Computed values

formula & symmetry & case & functional & remark & result \\
\hline
Bi4Mg5Sr & P-3m1, no. 164 & - & r2SCAN+rVV10 & - & crystal density 5.86 g cm⁻³; signed distance to the hull of all other phases (positive above) 4 meV per atom; atomization energy per atom 2.65 eV/atom \\
Sn2Mg2Sr & P4/nmm, no. 129 & - & r²SCAN & - & ε2^inter(3 eV) 20; ε2^inter(5 eV) 4.9 \\
RuFeCo2S5 & I-4, no. 82 & - & r2SCAN+rVV10 & - & volume 16 Å³/atom \\
Ag5Pt3 & R-3m, no. 166 & - & EAM (force field) & - & C44 42.95 GPa; Poisson's ratio (Hill) 0.362; polycrystalline longitudinal sound velocity 4.003 km s⁻¹; aggregate shear-wave velocity VS 1.860 km s⁻¹; elastic-constant Debye temperature TD 250.0 K \\
AlCuSeS & Cc, no. 9 & (110) surface, outermost layer Cu, subsurface Se, from the bulk band edges & r²SCAN & - & surface electron affinity (EA) 3.4 eV \\
NaRbS & P4/nmm, no. 129 & Sm_Na & r2SCAN+rVV10 with HSE06 band edges & further charges may be stable & number of unpaired electrons outside 4f shells in charge state +2 0.00; number of unpaired electrons outside 4f shells in charge state +1 1 \\
Au3Pt2 & R-3m, no. 166 & - & MACE-MPA-0 (machine-learned potential) & - & frequency of the lowest Γ-point optical mode (negative values denote imaginary frequencies) 29.51 cm-1 \\
K3AcSb2Se6 & C2/m & - & r2SCAN+rVV10 & - & E_above_hull 25 meV per atom; atomization energy per atom 3.58 eV/atom; crystal density 4.80 g cm⁻³; energy of formation including the spin-orbit interaction -1.210 eV/atom \\